DFT results

With DD-r²SCANH, we obtain for orthorhombic CsHO [Cmc21] ((001) biaxial strain, ε = -1.5%) a theoretical smallest direct gap of 7.561 eV. Calculations on rhombohedral K5H4Cl [R-3m] with HSE06 yield a theoretical smallest direct gap of 4.660 eV and a median energy of the optical transitions of 8.789 eV. With rVV10, we obtain for C20H16Br2 [P-1] (+0.75% biaxial strain in the (001) plane) a theoretical smallest direct gap of 2.959 eV. Calculations on monoclinic Cu2ZnSiS4 [Pc] ((001) biaxial strain, ε = -1.5%) with evGW0@PBEsol yield a theoretical smallest direct gap of 2.819 eV. Experimentally, unstrained Cu2ZnSiS4 (wurtz-stannite, Pmn21) has a smallest direct gap of 3.48 eV (single crystal, E parallel to c, extrapolated to 0 K, piezoreflectance). With r²SCAN, we obtain for the (010) facet of monoclinic YO2 [C2/m] (3.7 Å thick layer) a theoretical smallest direct gap of 3.526 eV. Calculations on ZrS2 [P63mc] (+1% biaxial strain in the (0001) plane) with r²SCAN+D3(BJ) yield a theoretical smallest direct gap of 1.751 eV. With evGW0@r²SCAN, we obtain for thortveitite (Sc2Si2O7) [C2/m] (at 10 GPa) a theoretical smallest direct gap of 8.184 eV and a median energy of the optical transitions of 14.24 eV. Calculations on monoclinic Mg2CdI6 [C2/m] (at a pressure of 4 GPa) with LDA yield a theoretical smallest direct gap of 2.169 eV. Calculations on hexagonal ordered CsAgSe0.5Te0.5 [P-6m2] (lattice parameters set to Rb2Ag2SeTe values) with HISS yield a theoretical smallest direct gap of 1.458 eV. Calculations on orthorhombic ordered Sn0.5Si0.5O2 [P2221] with HSE12 yield a theoretical smallest direct gap of 5.338 eV. With r²SCAN0, we obtain for triclinic Na2AsPS4 [P1] a theoretical smallest direct gap of 3.180 eV. Calculations on tetragonal LiYO2 with r²SCAN yield a theoretical smallest direct gap of 5.033 eV. Calculations on trigonal BaRhO6I [P312] (sheared by +6.75% between the [11-20] and [0001] axes) with AM05 yield a theoretical smallest direct gap of 1.675 eV. Calculations on tetragonal AgCd2GaTe4 [I-42m] (+1% (001) biaxial strain, out-of-plane dimension fixed) with DD-r²SCANH yield a theoretical smallest direct gap of 1.454 eV. Calculations on rhombohedral KInCl3 [R3] ((0001) biaxial strain, ε = -0.5%) with PBEsol yield a theoretical smallest direct gap of 2.246 eV. Calculations on Cs2HfBr5I [I4mm] (-1% uniaxial strain along [110]) with PBEsol yield a theoretical smallest direct gap of 2.640 eV. With LDA, we obtain for rhombohedral SrPtCl6 [R-3m] a theoretical smallest direct gap of 1.464 eV. Calculations on monoclinic InSbS4 [C2/m] with HSE06 yield a theoretical smallest direct gap of 1.573 eV. With SOGGA11-X, we obtain for RuAg2O2F4 [C2/m] a theoretical smallest direct gap of 3.844 eV and a median energy of the optical transitions of 5.386 eV. Calculations on RbAgSiCl6 [P312] (at 4 GPa) with HSE06 yield a theoretical smallest direct gap of 4.392 eV and a median energy of the optical transitions of 11.24 eV. With M06-HF, we obtain for cubic Mg2C [Fm-3m] (-2% [111] uniaxial strain) a theoretical smallest direct gap of 6.258 eV. Calculations on tetragonal CdAl2O4 [P-42m] with GW (G₀W₀@r²SCAN) yield a theoretical smallest direct gap of 4.905 eV. With HSE06, we obtain for tetragonal Ca3Al2O6 [I4/mmm] (at a pressure of 6 GPa) a theoretical smallest direct gap of 4.409 eV. Calculations on monoclinic ordered PbCd2Se1.5Te1.5 [Cm] (at a pressure of 4.5 GPa) with B3PW91 yield a theoretical smallest direct gap of 1.901 eV.